{"formula": "Sc₂TiRh₃", "sg": "#123", "xc": "r2SCAN", "unit cell volume (Z = 1) [Å³]": 96.37}
{"formula": "AgCo₂Al₃", "sg": "#123", "xc": "LAK", "unit cell volume (6 atoms) [Å³]": 80.77, "volume per atom [Å³]": 13.46}
{"formula": "YPdRuO₅", "sg": "#14", "xc": "r2SCAN", "cell volume [Å³]": 381.8, "number of formula units Z": 4}
{"formula": "tetragonal LaC2", "sg": "I4/mmm", "xc": "PET-MAD-S 1.6 (machine-learned potential)", "unit cell volume (Z = 2) [Å³]": 103.3, "volume per atom [Å³]": 17.22}
{"formula": "ε-dititanium nitride", "sg": "#136", "xc": "HSE06", "cell volume V [Å³]": 72.41, "number of formula units Z": 2}
{"formula": "MnCrB₂", "sg": "#38", "xc": "OFR2", "cell volume [Å³]": 65.76, "number of formula units Z": 2}
{"formula": "ZnHgTe₂", "sg": "#8", "xc": "Stillinger-Weber (force field)", "volume of the unit cell [Å³]": 494.2, "number of atoms in the cell": 16, "volume per atom [Å³]": 30.89}
{"formula": "Al₃InS₆", "sg": "#146", "xc": "PBEsol", "volume of the unit cell (hexagonal axes) [Å³]": 545.9, "number of formula units Z": 3, "volume per atom [Å³]": 18.20}
{"formula": "CsLiZn₂P₂", "sg": "#164", "xc": "r2SCAN", "unit cell volume [Å³]": 128.3, "number of formula units Z": 1}
{"formula": "TaNbC₂", "sg": "#227", "xc": "r2SCAN", "unit cell volume [Å³]": 716.0, "number of formula units Z": 16, "volume per atom [Å³]": 11.19}
{"formula": "Hf₄BN₃", "sg": "#63", "xc": "r2SCAN", "unit-cell volume (32 atoms) [Å³]": 380.8, "volume per atom [Å³]": 11.90}
{"formula": "Li2HgGeTe4", "sg": "I-42m", "xc": "HSE06+D3", "cell volume V (16 atoms) [Å³]": 460.6}
{"formula": "Ir₅Ni", "sg": "#38", "xc": "r2SCAN", "conventional cell volume [Å³]": 165.8, "number of atoms in the cell": 12, "volume per atom [Å³]": 13.81}
{"formula": "Hf₃TiSe₈", "sg": "#166", "xc": "HSE06+D3", "unit cell volume (hexagonal axes) [Å³]": 916.4, "number of formula units Z": 3, "volume per atom [Å³]": 25.46}
{"formula": "YGeBi", "sg": "Cmcm", "xc": "HSE06", "cell volume (Z = 4) [Å³]": 304.6, "volume per atom [Å³]": 25.39}
{"formula": "MoRu₅Si₄", "sg": "#123", "xc": "r2SCAN", "unit cell volume [Å³]": 127.8, "number of formula units Z": 1}